First-principles data

Ba₂RuC₁₈H₁₈Cl₆ in P-1 / the Bethe-Salpeter equation (on r²SCAN's bands) / BSE binding energy of the lowest singlet exciton 2.562 eV / exciton singlet–triplet splitting 513.2 meV / energy spacing from the lowest singlet exciton (S1) to the first nondark one 2053 meV